Calculated properties

With DFT-r2SCAN, we obtain for radium tungsten oxide (RaWO$_4$) (space group I4$_1$/a) an energy above the convex hull of 0.0 meV/atom, an atomization energy per atom of 6.29 eV/atom, a mass density of 7.29 g/cm3 and an E$_{form}$ (SOC) of -2.815 eV/atom.
Calculations on ThRb$_2$Br$_5$Cl (space group I4mm) with r2SCAN+SOC yield a r2SCAN band gap with spin-orbit coupling of 4.34 eV.
With PET-MAD-S 1.6 (machine-learned potential), we obtain for cesium rubidium tin fluoride (CsRbSn$_2$F$_6$) (space group Amm2) a lowest zone-center optical phonon frequency (negative if imaginary) of 20.60 cm-1.
With DFT-r2SCAN, we obtain for a (101) slab of TmNiGa intermetallic (space group Pnma) (terminated by TmNi over Tm) an average surface stress (f$_{xx}$ + f$_{yy}$)/2 (positive in tension) of 0.6 N/m.
With DFT-r2SCAN, we obtain for MgSn intermetallic (space group R$\bar{3}$m) a modulus of rigidity of 23.5 GPa, an E-modulus of 60.8 GPa, a Poisson's ratio σ of 0.29, a mass density of 4.95 g/cm3, a bulk modulus of 48.4 GPa and a universal elastic anisotropy index of 1.1.
With DFT-r2SCAN, we obtain for a (100) slab of LaAg$_2$Al$_2$ intermetallic (space group P4/nmm) (d$_{slab}$ = 6.6 Å) a surface energy of 1.21 J/m².
With DFT-r2SCAN, we obtain for cesium thallium zinc fluoride (Cs$_2$TlZn$_2$F$_7$) (space group I4/mmm) an energy above the convex hull of 13 meV/atom, an atomization energy per atom of 3.68 eV/atom, a mass density of 6.06 g/cm3 and an E$_{form}$ (SOC) of -2.615 eV/atom.
Calculations on scandium hafnium zirconium phosphide (ScHf$_2$ZrP$_4$) (space group P2/m) with DFT-r2SCAN yield an elastic stiffness C46 of 40.5 GPa.
Calculations on an ordered MgTe$_{0.75}$Se$_{0.25}$(100) slab (space group Pmn2$_1$) with r2SCAN+rVV10 yield a surface energy of 0.47 J/m².
Calculations on calcium lanthanum ruthenium phosphide (CaLa$_2$Ru$_6$P$_6$) (space group Immm) with DFT-r2SCAN yield a modulus of rigidity of 66.6 GPa, an E-modulus of 166 GPa, a Poisson's ratio σ of 0.24, a mass density of 7.05 g/cm3, a bulk modulus of 88.7 GPa and a universal elastic anisotropy index of 2.0.
With PBE0, we obtain for PtHf$_3$S$_6$Se$_2$ (space group C2/m) a calculated lowest direct bandgap of 2.131 eV.
With HISS, we obtain for CaIn2SnO6 (space group R3) (at 12 GPa) a lowest zone-center optical phonon frequency (negative if imaginary) of 150.8 cm-1.
Calculations on HfPd2Zn3 (space group P6/mmm) with DFT-r2SCAN yield an unscreened Drude plasma frequency ħω_p of 5.23 eV, a minimum Drude plasma frequency over polarization directions of 4.57 eV, a lowest-energy plasmon of 12.27 eV, a localized surface plasmon resonance quality factor −ε$_1$/ε$_2$ at 633 nm of 0.38, a solar energy absorption of an opaque layer of 37 % and a visible light transmittance of a 10 nm film of 32 %.
Calculations on Ba2RuO5 (space group I4mm) with DFT-r2SCAN yield an α$_h$ of 5.36, a polaronic binding energy of a hole of 179 meV, a hole-polaron mass m$_{pol}$ of 15 m0 and a ⟨ħω_LO⟩ of 31 meV.
With DFT-r2SCAN, we obtain for Zr4CuC2N (space group R-3m) a reflectance dip wavelength of 720 nm and a reflectance at the local minimum of the reflection spectrum of 42 %.
With SOGGA, we obtain for titanium disulphide (space group I4$_1$/amd) a near-Fermi-level density of states (DOS, window half-width ≈ 0.2 eV) of 0.278 states/eV per atom.
With DFT-r2SCAN, we obtain for CoBaIO$_6$ (space group P312) an energy above the convex hull of 0.0 meV/atom, an atomization energy per atom of 4.18 eV/atom, a mass density of 5.39 g/cm3 and an E$_{form}$ (SOC) of -1.383 eV/atom.
With DFT-r2SCAN, we obtain for yttrium gallium antimonide (Y$_5$Ga$_2$Sb) (space group I4/mcm) an unsigned quadrupole coupling constant (QCC) of Sb of 73.5 MHz and a position of the highest-frequency peak in the antimony NQR spectrum of 22.0 MHz.
Calculations on Ag$_2$KPS$_4$ (space group I$\bar{4}$2m) with DFT-r2SCAN yield a maximum Pockels coefficient r$_{max}$ of 4.93 pm/V, a (n³r)_max of 60.5 pm/V and a maximum n³r/ε with ε along the applied field of 6.55 pm/V.
Calculations on gold iridium sulfide (AuIrS$_4$) (space group P2/m) with DFT-r2SCAN yield an average volume per atom of 18.9 Å³/atom.
Calculations on monoclinic Sr3La2PuN6 (space group #12) with DFT-r2SCAN yield a site-projected magnetic moment of Pu of 2.45 Bohr magnetons.
With DFT-r2SCAN, we obtain for Ta$_2$Ga$_5$ intermetallic (space group P4/mbm) a CIELAB lightness L* of 78, an a* coordinate in CIELAB color space of 1, a CIELAB b* of 3 and a CIELAB chroma of 3.
Calculations on P6$_3$mc ZnS(0001)A [4H polytype] contacted by Pm$\bar{3}$n Nb$_3$Au(111) with r2SCAN+rVV10 with HSE06 band edges (remark: this method failed a lab check: a barrier's change between two metals on one substrate) yield a Schottky barrier to the conduction band of 1.04 eV and a Schottky barrier to the valence band of 2.41 eV.
Calculations on Hf$_4$Sc$_2$AsP (space group Amm2) (1/1 superlattice) with TPSS yield a near-Fermi-level density of states (DOS, window half-width ≈ 0.4 eV) of 0.799 states/eV per atom.
Calculations on RbAg(NO3)2 (space group P21/c) with DFT-r2SCAN yield a mass-specific isochoric heat capacity at 298 K of 0.530 J/g·K.
Calculations on sphalerite-type cadmium(II) selenide with DFT-r2SCAN (remark: without LO-TO splitting) yield a highest-frequency Γ mode without LO–TO splitting of 163 cm-1. Experimentally, it has a zone-centre TO phonon of 169 cm⁻¹ (zincblende, 300 K).
Calculations on Rb$_2$GeBr$_5$Cl (space group I4mm) with r2SCAN+rVV10 yield a formation energy of -1.33 eV/atom.
Calculations on B1 yttrium(III) phosphide with r2SCAN+rVV10 yield a modulus of rigidity of 65 GPa and an E-modulus of 159 GPa.
Calculations on a filled skutterudite Ru$_4$BaSb$_{12}$(110) slab (terminated by a half layer of Sb over Ru$_2$Sb$_2$ and, on the other side, terminated by a half layer of Sb over Sb) with DFT-r2SCAN yield a surface energy γ̄ (mean of top and bottom surfaces) of 1.06 J/m² and a directionally averaged mean tensile surface stress f of 0.1 N/m.
Calculations on magnesium gallium oxide (space group R3m) with DFT-r2SCAN yield an energy above the convex hull of 33 meV/atom, an atomization energy per atom of 5.04 eV/atom and a mass density of 5.28 g/cm3. Experiment gives MgGa2O4 (spinel, Fd-3m) a density of 5.298 g/cm³ (X-ray density).
With HSE06+SOC, we obtain for electrons in Hg(NH2)Cl (space group Pmma) a Seebeck coefficient α for a doping density of 1e+18/cm³ at 600 K of -513 μV/K, a Seebeck coefficient α for a doping density of 1e+19/cm³ at 600 K of -316 μV/K and a Seebeck coefficient α for a doping density of 1e+20/cm³ at 600 K of -137 μV/K.
Calculations on scandium chromium boride (ScCr$_2$B$_6$) (space group P6/mmm) with DFT-r2SCAN yield a mean Bader atomic volume of scandium of 8.3 Å³, a mean Bader atomic volume of chromium of 9.0 Å³ and a mean Bader atomic volume of boron of 8.2 Å³.